Crystal & Symmetry & System & Functional & Remark & Result & lab value \\
\hline
AlB$_{4}$Tc$_{3}$W & Imm2 & - & DFT-r2SCAN & - & density 9.81 g/cm3; ΔE vs. competing phases 46 meV per atom; cohesive energy 6.55 eV/atom; total DOS at the Fermi energy 0.36 per eV per atom & - \\
ordered Mo$_{0.5}$W$_{0.5}$Si$_{2}$ & Cmmm & - & PET-OMat-S (machine-learned potential) & - & mean atomic volume 14 Å3/atom & - \\
EuSrTe$_{2}$ & R-3m & - & r2SCAN+U, with Eu²⁺ and U = 5 eV & - & energy position of the first unoccupied 4f state from r²SCAN+U 9.5 eV; position of the highest occupied 4f level (r2SCAN+U) -0.7 eV & - \\
Na2TlAlS4 & I-4 & - & DFT-HSE06 & - & mean atomic volume 25 Å3/atom & - \\
Na2MgNi3O8 & R-3m & temperature: 300 & Boltzmann equation in r2SCAN+U & - & κ$_{l}$,avg at T = 300 K from r²SCAN+U 14.61 W/m·K; smallest principal value of the lattice thermal conductivity tensor at 300 K from the Boltzmann transport equation with r²SCAN+U 4.18 W/m·K; lattice thermal conductivity anisotropy κ$_{max}$/κ$_{min}$ at 300 K (r2SCAN+U, BTE) 4.74; average phonon linewidth-to-frequency ratio at 300 K from the Boltzmann transport equation with r2SCAN+U 0.9 %; proportion of κ$_{lat}$ due to intermode phonon tunnelling at 300 K (Boltzmann transport, r²SCAN+U) 3 % & - \\
CsCuO$_{2}$ & Cmcm & - & DFT-r2SCAN & - & density 4.33 g/cm3; ΔE vs. competing phases -82 meV per atom; cohesive energy 3.71 eV/atom & - \\
CrO$_{5}$Si$_{2}$ & Imma & - & r2SCAN+U & - & maximum local magnetic moment 2.94 Bohr magnetons; net magnetization 0.00 T; lowest energy among non-FM spin configurations, referenced to FM -146 meV per magnetic atom & - \\
ZnSiN$_{2}$ (zinc silicon nitride) & R3m & +1.5% biaxial strain in the (0001) plane, other dimensions held & HSE06@PBE & - & calculated VBM–CBM gap 2.0 eV & - \\
ordered Ge$_{0.25}$Si$_{0.75}$ & P-4m2 & - & GW (G0W0 from PBE) & - & calculated E$_{g}$^dir 1.142 eV & - \\
ordered GaAs$_{0.75}$P$_{0.25}$ & P-43m & - & r2SCAN+rVV10 & - & conduction-band density of states effective mass 0.08 m_e; effective electron mass m$_{n}$* in the direction of lowest mass 0.09 m_e; heaviest principal electron mass 0.09 m_e; splitting between the lowest and next conduction bands at the conduction band minimum 0.24 eV; hole density-of-states effective mass 1.25 m_e; smallest principal effective mass of holes 0.37 m_e & GaAs0.75P0.25 (alloy, F-43m): electron mass = 0.15 m_e (5.7e+18 carriers per cm³, 300 K, n-type, reflectivity and Faraday rotation) \\
fcc calcium metal & - & - & DFT-PBEsol & - & Debye temperature from elastic wave velocities 216.5 K & Debye temperature = 226 K (calorimetric, fitted to heat capacity curve) \\
hexagonal hafnium diboride & - & -3% uniaxial strain along [0001] & PET-OMat-S (machine-learned potential) & - & lowest optical-branch frequency at the BZ center (negative for an imaginary mode) 458.1 cm^-1 & - \\
BNb$_{2}$O$_{11}$Sb$_{3}$ & P-1 & - & r2SCAN with independent particles and HSE06's gap, where absorption reaches 1 per μm & by direct transitions alone, 0.20 eV above the indirect gap & photon energy at α = 1 × 10⁴ cm⁻¹ 3.68 eV & - \\
GaP, doped with 10^18.25 cm⁻³ Be, grown at 850 °C with anion share 0.7 & - & - & VASP (PBEsol) & - & log₁₀ of the hole density in cm⁻³ 18.15; acceptor transition level relative to the VBM 0.0392 eV; log10 of the compensating charge concentration in cm⁻³ 13.79; chemical potential excess over saturation -0.724 eV & - \\
SmCrO$_{3}$ (samarium orthochromite) & R-3c & - & DFT-PBE & 4f moments left out & maximum local magnetic moment 2.23 Bohr magnetons; net magnetization 0.00 T; lowest energy among non-FM spin configurations, referenced to FM -84 meV per magnetic atom & - \\
CuRh & P-3m1 & - & DFT-PBEsol & - & lowest optical-branch frequency at the BZ center (negative for an imaginary mode) 82.48 cm^-1; phonon-limited basal-plane resistivity at 300 K 10.04 μΩ-cm; phonon-limited resistivity along the c axis at 300 K 11.00 μΩ-cm; electron-phonon coupling parameter 0.296; electronic mean free path at T = 300 K 7.268 nm & - \\
c-boron monophosphide & - & -1.5% uniaxial strain along [110] & GFN1-xTB (tight binding) & - & energy difference ΔE with respect to the unstrained lattice 2.836 meV per atom; uniaxial tensile stress (negative in compression) -5.138 GPa & - \\
Be$_{4}$P$_{2}$Se & I-4m2 & - & diffusion Monte Carlo on cohesion (with LDA's fixed nodes, against r2SCAN+rVV10) & - & cohesive energy correction ΔE$_{coh}$ from diffusion quantum Monte Carlo -0.36 eV/atom & - \\
AsSScZn & P6$_{3}$mc & - & DFT-r2SCAN & - & density 4.39 g/cm3; cohesive energy 4.08 eV/atom & - \\
Heusler Pt$_{2}$ScSn & - & - & DFT-r2SCAN & - & density 12.98 g/cm3; cohesive energy 5.59 eV/atom; total DOS at the Fermi energy 0.47 per eV per atom & - \\
Ag$_{2}$KSbSe$_{4}$ & I222 & - & DFT-PBE & - & formation energy -0.4 eV/atom & - \\
ErCu2Si2 & I4/mmm & - & DFT-r2SCAN & - & density 7.61 g/cm3; ΔE vs. competing phases -103 meV per atom; total DOS at the Fermi energy 0.21 per eV per atom & - \\
CdSe & Fm-3m & - & DFT-PBEsol & - & formation energy -0.5 eV/atom & CdSe (P63mc): formation enthalpy = -136 kJ/mol \\
ScNi2Be3 & P6/mmm & - & DFT-r2SCAN & - & density 4.71 g/cm3; ΔE vs. competing phases -29 meV per atom; cohesive energy 4.53 eV/atom; total DOS at the Fermi energy 0.49 per eV per atom & - \\